Ba2 O4 Pd1 (Cmmm) by LDA → lowest optical phonon at the zone centre (negative if imaginary) 70.43 cm⁻¹
Cd3 Mg1 S3 Se1 (Amm2) by PBEsol (remark: doubtful: two programs disagree under PBEsol) → mean electronic relative permittivity 6.139, long-wavelength refractive index (mean over directions) 2.478
In1 N2 Y3(10-12) slab (P63/mmc) by r²SCAN → work function 2.98 eV
SrCa2Se3 (P-3m1) by r2SCAN+rVV10 → field gradient Vzz (Sr) -1.10 ×10²¹ V/m², field gradient's asymmetry (Sr) 0.00, quadrupole coupling size (Sr) 8.12 MHz, highest NQR line (Sr) 1.35 MHz, field gradient Vzz (Ca) 0.192 ×10²¹ V/m², field gradient's asymmetry (Ca) 0.00
Be1 Na6 S4 (P63mc) by r²SCAN → volume 20.1 Å³/atom
As8 Ge1 Mg4 Sn3 (P1), -1% axial strain in the [001] direction by LC-ωPBE → calculated band gap 5.89 eV
Li2 Pt1 (P6/mmm) by r²SCAN → plasma frequency 5.96 eV, rms Fermi velocity 9.10 ×10⁵ m/s, resistivity times mean free path 13.3 ×10⁻¹⁶ Ω m², lowest plasma frequency 3.95 eV, highest plasma frequency 8.68 eV, resistivity times mean free path along best axis 6.68 ×10⁻¹⁶ Ω m²
B1 Cu1 S2 (I-42d), Vac_Cu, Δμ at the growth limit of lowest defect ΔHf by r2SCAN with HSE06 band edges → formation energy with Fermi level in mid gap -0.47 eV
Sc2 Te3(010) slab (C2/m), 18.2 Å thick film by HSE06 → calculated band gap 0.93 eV
V4O5F7 (P1) by r2SCAN+U → nearest neighbours (V–O) 1.61 Å, nearest neighbours (V–F) 1.86 Å
Si0.75Cr0.25Se2 (P21/c), random-alloy phase by HSE06 → calculated band gap 0.74 eV
As1 Pd1 Sr1 (P63/mmc) by r²SCAN → mean Bader charge (Sr) 1.44 e, mean Bader charge (Pd) -0.60 e, mean Bader charge (As) -0.84 e
Dy1 La1 Rb2 Se4 (P2/m) by r2SCAN+rVV10 → mean electron effective mass 0.61 m_e
Mn1 O3 Sr2 (Immm) by PBEsol → bulk modulus 101 GPa
C2H6N8O3Pb (P21/c) by r2SCAN+rVV10 → shear modulus 9.0 GPa, Young's modulus 24.6 GPa, Poisson ratio 0.37, density 3.19 g/cm³, hydrostatic bulk modulus 26.0 GPa, universal anisotropy index 3.6
Rb2Zn(SO4)2·6H2O (P21/c) by r2SCAN shifted to the HSE06 gap → refractive index at long wavelengths 1.51, electronic permittivity 2.27, refractive index at 589 nm 1.51, birefringence at long wavelengths 0.010, birefringence at 589 nm 0.011, Abbe number 85; vs measured: refractive index = 1.4945 (monoclinic, single crystal, at 656 nm, greatest principal value)
Br6 Ga1 Li1 U1 (P-31c) by r2SCAN+U → energy above hull 99 meV/atom, density 4.46 g/cm³
Ir1 Mg1 Sn1 (Pnma) by r²SCAN → field gradient Vzz (Mg) 3.13 ×10²¹ V/m², field gradient's asymmetry (Mg) 0.63, quadrupole coupling size (Mg) 15.1 MHz, highest NQR line (Mg) 4.23 MHz, field gradient Vzz (Sn) 24.8 ×10²¹ V/m², field gradient's asymmetry (Sn) 0.61
Er1 Ir1 Si1 (Pnma), 193Ir Mössbauer spectrum by r²SCAN → isomer shift against Ir metal (Ir) 0.42 mm/s
Sr2TmNbO6 (Imm2) by r²SCAN → mean electronic permittivity 4.18
Fe-P-Mo-B amorphous alloy (18 at.% P, 6 at.% Mo and 5 at.% B, balance Fe) by r²SCAN (remark: a learned potential made the glass) → density 7.277 g/cm³, mean coordination 12.1, mean bond length 2.551 Å, formation energy -0.0838 eV/atom
Ag1 Al1 Se2 (P3m1) by SCAN → hole mass (harmonic mean over directions) 0.527 m_e
Mg1 P1 Rh2 (Cmcm) by r²SCAN → volume 14.2 Å³/atom
Zr2FeIr2CuAl2 (P-4m2) by r²SCAN → mean spins with what they induce (Fe) 1.85 μB
Ba2 H6 Os1 (Fm-3m), 300 K by r²SCAN → cubic forces at classical thermal displacements percent of harmonic 20, four phonon percent of heat carrying phonons scattering 10, tunnelling percent of conductivity 2
Bi4 Cd1 O8 (P-1) by r²SCAN → bulk modulus 66 GPa
Bi2 Ca1 O6 Sc1 (R3) by r²SCAN → elastic constant (C11) 190 GPa, elastic constant (C12) 116 GPa, elastic constant (C13) 76.7 GPa, elastic constant (C33) 132 GPa, elastic constant (C44) 47.1 GPa, elastic constant (C14) -2.8 GPa
NaInSnO4 (I-4) by r²SCAN → static dielectric constant 6.2
Al2 C2 Nb3 Zr1 (P3m1), P_C (next to 3 Nb and 3 Zr), 1 of 8 replaced by mTASK → density of states within about 0.4 eV of the Fermi level 0.350 states/eV per atom
C4 Na5 S2 (Immm) by r²SCAN → formation energy -0.66 eV/atom
C6H8KNO4 (C2/c) by r2SCAN+rVV10 → field gradient Vzz (K) 1.53 ×10²¹ V/m², field gradient's asymmetry (K) 0.71, quadrupole coupling size (K) 2.23 MHz, highest NQR line (K) 1.21 MHz, field gradient Vzz (N) 2.56 ×10²¹ V/m², field gradient's asymmetry (N) 0.34
Mg3ZnO4 (I4/mmm) by HSE06 → calculated smallest direct gap 5.468 eV